When Ca3Al2Sn4 (C2/m) is calculated with r²SCAN, the zz component of the Al electric-field-gradient tensor in its principal axis system is 1.26 ×10²¹ V/m², the electric field gradient asymmetry η at the aluminum nucleus is 0.41, the abs(CQ) for Al is 4.48 MHz and the highest zero-field quadrupole resonance frequency of the Al nuclei is 1.30 MHz.
When CuPd₂Rh (No. 123) is calculated with r²SCAN, the zz component of the Rh electric-field-gradient tensor in its principal axis system is -3.29 ×10²¹ V/m², the electric field gradient asymmetry η at the rhodium nucleus is 0.00, the zz component of the Pd electric-field-gradient tensor in its principal axis system is 1.50 ×10²¹ V/m², the electric field gradient asymmetry η at the palladium nucleus is 0.00, the abs(CQ) for Pd is 23.9 MHz and the highest zero-field quadrupole resonance frequency of the Pd nuclei is 7.17 MHz.
We ran r²SCAN+rVV10 on orthorhombic SiSe2 (Ibam) and found that its zz component of the Si electric-field-gradient tensor in its principal axis system is 0.27 ×10²¹ V/m², its electric field gradient asymmetry η at the silicon nucleus is 0.61, its zz component of the Se electric-field-gradient tensor in its principal axis system is -32.1 ×10²¹ V/m² and its electric field gradient asymmetry η at the selenium nucleus is 0.48.
We ran r²SCAN on HfRhSr₂O₆ (No. 12) and found that its zz component of the Sr electric-field-gradient tensor in its principal axis system is -2.37 ×10²¹ V/m², its electric field gradient asymmetry η at the strontium nucleus is 0.47, its abs(CQ) for Sr is 17.5 MHz, its highest zero-field quadrupole resonance frequency of the Sr nuclei is 2.86 MHz, its zz component of the Rh electric-field-gradient tensor in its principal axis system is -1.27 ×10²¹ V/m² and its electric field gradient asymmetry η at the rhodium nucleus is 0.70.
When ruthenium diselenide (No. 12) is calculated with r²SCAN+rVV10, the zz component of the Ru electric-field-gradient tensor in its principal axis system is 9.04 ×10²¹ V/m², the electric field gradient asymmetry η at the ruthenium nucleus is 0.11, the abs(CQ) for Ru is 101 MHz and the highest zero-field quadrupole resonance frequency of the Ru nuclei is 30.1 MHz.
We ran r²SCAN+rVV10 on AuAg₂RbSe₂ (No. 58) and found that its zz component of the Rb electric-field-gradient tensor in its principal axis system is -2.53 ×10²¹ V/m², its electric field gradient asymmetry η at the rubidium nucleus is 0.25, its abs(CQ) for Rb is 8.18 MHz, its highest zero-field quadrupole resonance frequency of the Rb nuclei is 4.13 MHz, its zz component of the Ag electric-field-gradient tensor in its principal axis system is -11.6 ×10²¹ V/m² and its electric field gradient asymmetry η at the silver nucleus is 0.76.
When Rh₂YP₂ (No. 129) is calculated with r²SCAN, the zz component of the Y electric-field-gradient tensor in its principal axis system is -0.42 ×10²¹ V/m² and the electric field gradient asymmetry η at the yttrium nucleus is 0.00.
We ran r²SCAN on AmFr₂O₃ (No. 36) and found that its zz component of the Fr electric-field-gradient tensor in its principal axis system is 7.54 ×10²¹ V/m² and its electric field gradient asymmetry η at the francium nucleus is 0.39.
We ran r²SCAN on NiCe₂CsS₅ (No. 71) and found that its zz component of the Cs electric-field-gradient tensor in its principal axis system is 5.43 ×10²¹ V/m², its electric field gradient asymmetry η at the cesium nucleus is 0.86, its abs(CQ) for Cs is 0.451 MHz, its highest zero-field quadrupole resonance frequency of the Cs nuclei is 0.089 MHz, its zz component of the Ni electric-field-gradient tensor in its principal axis system is -7.98 ×10²¹ V/m² and its electric field gradient asymmetry η at the nickel nucleus is 0.20.
When MnZnP₂O₇ (No. 2) is calculated with r²SCAN+U, the zz component of the Zn electric-field-gradient tensor in its principal axis system is 3.22 ×10²¹ V/m², the electric field gradient asymmetry η at the zinc nucleus is 0.25, the abs(CQ) for Zn is 9.51 MHz, the highest zero-field quadrupole resonance frequency of the Zn nuclei is 2.82 MHz, the zz component of the Mn electric-field-gradient tensor in its principal axis system is 6.77 ×10²¹ V/m² and the electric field gradient asymmetry η at the manganese nucleus is 0.13.
We ran r²SCAN on LaAsS (No. 62) and found that its zz component of the La electric-field-gradient tensor in its principal axis system is 3.24 ×10²¹ V/m², its electric field gradient asymmetry η at the lanthanum nucleus is 0.97, its abs(CQ) for La is 16.1 MHz, its highest zero-field quadrupole resonance frequency of the La nuclei is 3.11 MHz, its zz component of the As electric-field-gradient tensor in its principal axis system is -32.2 ×10²¹ V/m² and its electric field gradient asymmetry η at the arsenic nucleus is 0.26.
We ran r²SCAN+U on MoCrSr₄O₈ (No. 12) and found that its zz component of the Cr electric-field-gradient tensor in its principal axis system is 1.86 ×10²¹ V/m², its electric field gradient asymmetry η at the chromium nucleus is 0.74, its abs(CQ) for Cr is 6.73 MHz, its highest zero-field quadrupole resonance frequency of the Cr nuclei is 3.66 MHz, its zz component of the Mo electric-field-gradient tensor in its principal axis system is 5.24 ×10²¹ V/m² and its electric field gradient asymmetry η at the molybdenum nucleus is 0.70.